r2SCAN meta-GGA gives Ti4ZnInO2 (space group P-6m2) a unit cell volume (8 atoms) of 108.5 Å³.
r²SCAN+U+rVV10 predicts that BiGaO3 (space group Pbcm) has a unit cell volume (Z = 4) of 284.8 Å³.
r2SCAN meta-GGA predicts that Cd1 Cu2 Ge1 S3 Se1 (space group Cm, #8) has a unit cell volume of 329.1 Å³ and a number of atoms in the cell of 16.
PBE0 predicts that Cu1 O16 Zr7 (space group P1, #1) has a unit cell volume (Z = 1) of 270.5 Å³.
DFT (PBEsol) gives sodium tetrathioarsenate (space group I-43m, #217) a unit cell volume (Z = 2) of 342.2 Å³.
r²SCAN+rVV10 predicts that Ba2Ca3Sb4 (space group P21/c) has a unit cell volume (18 atoms) of 608.0 Å³ and a volume per atom of 33.78 Å³.
DFT (PBEsol) predicts that nickel monoboride (space group Pnma, #62) has a unit cell volume (Z = 4) of 62.97 Å³ and a volume per atom of 7.871 Å³.
DFT (PBEsol) gives Al1 In5 P3 Sb3 (space group P3m1, #156) a unit cell volume (Z = 1) of 346.5 Å³.
GFN1-xTB (tight binding) predicts that Al1 Ga2 In3 N6 (space group Cm, #8) has a unit cell volume (Z = 2) of 355.9 Å³ and a volume per atom of 14.83 Å³.
ADP (force field) gives Nb7 Zr1 (space group P2/m, #10) a unit cell volume (Z = 1) of 146.1 Å³.
MACE-MPA-0 (machine-learned potential) gives Co1 Fe1 Ni1 (space group I4mm, #107) a unit cell volume (Z = 2) of 67.69 Å³.
DFT (PBE) predicts that Co3 Ge1 Si2 Ti3 (space group P-6, #174) has a unit cell volume (9 atoms) of 119.0 Å³.
r2SCAN meta-GGA predicts that AgGaTe2 (space group I-42d) has a unit cell volume of 490.3 Å³ and a number of atoms in the cell of 16.
DFT-LDA predicts that C1 K1 N1 O1 (space group R3m, #160) has a unit cell volume (hexagonal axes, Z = 3) of 213.4 Å³.
HSE06 hybrid DFT predicts that strontium sulphate (space group I4_1/amd, #141) has a unit cell volume (24 atoms) of 340.6 Å³.
DFT (PBEsol) predicts that Ba3 Bi2 O8 (space group R-3m, #166) has a unit cell volume (hexagonal axes, 39 atoms) of 709.4 Å³ and a volume per atom of 18.19 Å³.
r2SCAN meta-GGA gives Na1 O8 Sc1 W2 (space group P2/c, #13) a unit cell volume of 290.9 Å³, a number of atoms in the cell of 24 and a volume per atom of 12.12 Å³.
PET-MAD-S 1.6+D3(BJ) (machine-learned potential) predicts that Mg1 O2 Zn1 (space group P3m1, #156) has a unit cell volume of 46.62 Å³, a number of formula units Z of 1 and a volume per atom of 11.66 Å³.
r2SCAN meta-GGA predicts that Ge1 Hf2 Si1 V2 (space group Fmm2, #42) has a unit cell volume of 386.7 Å³ and a number of formula units Z of 4.
DFT (PBEsol) gives Cd1 Co1 O2 (space group P-4m2, #115) (remark: not the ground state) a unit cell volume of 53.71 Å³, a number of formula units Z of 1 and a volume per atom of 13.43 Å³.
DFT (PBEsol) gives N2 V1 W1 (space group Imm2, #44) a unit cell volume of 74.12 Å³, a number of atoms in the cell of 8 and a volume per atom of 9.265 Å³.
DFT (PBEsol) gives strontium oxyorthosilicate (space group Pa-3, #205) a unit cell volume (Z = 8) of 1045 Å³.
PET-MAD-S 1.6+D3(BJ) (machine-learned potential) gives beta-dialuminium titanium pentaoxide (space group Cmcm, #63) a unit cell volume (32 atoms) of 321.8 Å³.
r2SCAN meta-GGA predicts that C1 Ge1 Hf1 Nb1 (space group P-3m1, #164) has a unit cell volume of 120.3 Å³ and a number of formula units Z of 2.
DFT (PBEsol) gives C1 N1 Nb1 Ta1 (space group R3m, #160) a unit cell volume (hexagonal axes, 12 atoms) of 130.0 Å³.
HSE06 hybrid DFT predicts that Cl3 Na1 Zn1 (space group R-3, #148) has a unit cell volume (hexagonal axes, Z = 6) of 676.6 Å³.
DFT-LDA gives Cd1 Pb1 Te2 (space group R-3m, #166) a unit cell volume (hexagonal axes) of 354.6 Å³, a number of formula units Z of 3 and a volume per atom of 29.55 Å³.
LAK gives spinel Sn3N4 (space group Fd-3m) a unit cell volume (56 atoms) of 750.1 Å³.
PET-OMAD-S (machine-learned potential) gives antifluorite dilithium telluride (space group Fm-3m, #225) a unit cell volume of 268.0 Å³, a number of formula units Z of 4 and a volume per atom of 22.34 Å³.
rev-vdW-DF2 predicts that Hf2 Se1 Te5 Zr1 (space group P3m1, #156) has a unit cell volume (9 atoms) of 260.7 Å³.
PET-OMat-S (machine-learned potential) predicts that Cd1 Pb4 Se5 (space group I4/mmm, #139) has a unit cell volume of 578.3 Å³, a number of atoms in the cell of 20 and a volume per atom of 28.92 Å³.
r2SCAN meta-GGA gives TiTaO4 (space group I41md) a unit cell volume of 271.4 Å³ and a number of formula units Z of 4.